Computed values

Task: estimate the HSEsol result for the V-Ir compound VIr7 (Fm-3m).
Answer: average volume per atom 13.6 Å3/atom

Task: estimate the r²SCAN result for the Hf-Zr-Rh-Zn compound HfZrRh4Zn2 (P4/mmm).
Answer: Hf 5d projected DOS at the Fermi level (states/eV per Hf atom) 0.23, Zr 4d projected DOS at the Fermi level (states/eV per Zr atom) 0.27, Rh 4d projected DOS at the Fermi level (states/eV per Rh atom) 0.11 and Zn 3d projected DOS at the Fermi level (states/eV per Zn atom) 0.003

Task: estimate the r2SCAN+rVV10 with HSE06 band edges result for O on S's site in ZrS3 (P21/m) (site 2e at 0.74 0.25 0.45, in the growth that favours it most).
Answer: defect formation energy ΔHD,q (q = 0, EF = EV) 1.29 eV

Q: What does r²SCAN give for F on O's site in ZrSiO4 (I41/amd)?
A: The metastable charge-state transition level (+1/0) referenced to the VBM is 4.99 eV.

Q: What does HSE06 + SOC give for magnesium mercury telluride (MgHg4Te5) (I-4m2)?
A: The conductivity-to-relaxation-time ratio (undoped, a direction, 300 K) is 0.015 ×10¹⁸ per Ω m s, the conductivity-to-relaxation-time ratio (undoped, a direction, 600 K) is 0.29 ×10¹⁸ per Ω m s, the conductivity-to-relaxation-time ratio (undoped, a direction, 900 K) is 0.91 ×10¹⁸ per Ω m s, the intrinsic σ/τ along c at 300 K is 0.012 ×10¹⁸ per Ω m s, the intrinsic σ/τ along c at 600 K is 0.24 ×10¹⁸ per Ω m s and the intrinsic σ/τ along c at 900 K is 0.73 ×10¹⁸ per Ω m s.

Q: What does r2SCAN+U give for magnesium zinc cobalt oxide (Mg30ZnCoO32) (P4/mmm)?
A: The closest Mg–O contact distance is 2.08 angstrom, the closest Zn–O contact distance is 2.10 angstrom and the closest Co–O contact distance is 2.11 angstrom.

Task: estimate the HSE06 + SOC result for Al0.25Ga0.75Sb/Al0.375Ga0.625Sb on Al0.375Ga0.625Sb(001).
Answer: conduction band step from Al0.25Ga0.75Sb to Al0.375Ga0.625Sb 0.132 eV, valence band step from Al0.375Ga0.625Sb to Al0.25Ga0.75Sb 0.061 eV, calculated band gap Eg of Al0.25Ga0.75Sb 0.855 eV and calculated band gap Eg of Al0.375Ga0.625Sb 1.048 eV

Task: estimate the r²SCAN result for Na2ZnCl2F2 (C2/m).
Answer: average Bader volume per Na atom 9.0 Å³, average Bader volume per Zn atom 9.7 Å³, average Bader volume per Cl atom 30.6 Å³ and average Bader volume per F atom 15.3 Å³

Task: estimate the r²SCAN result for scandium sulfide (Sc3S) (Cmcm).
Answer: mean-field transition temperature TMF 87 K and total magnon bandwidth W_mag 139 meV

Task: estimate the r²SCAN result for In2GaAsBi2 (Cm).
Answer: D(E) averaged from about 0.2 eV below to about 0.2 eV above EF 0.372 states/eV per atom

Task: estimate the r²SCAN result for YCr2Al20 (Fd-3m).
Answer: bulk modulus K 94 GPa

Q: What does PBEsol + SOC give for TaIrGa (P-62m)?
A: The unscreened plasma energy ħω_pl is 3.2 eV, the root-mean-square Fermi velocity is 0.40 ×10⁶ m/s, the DOS at EF summed over both spin channels is 0.38 per eV per atom, the λ is 0.46, the transport electron-phonon coupling constant is 0.52 and the phonon energy at 50% of the integrated transport EPC strength λtr is 15 meV.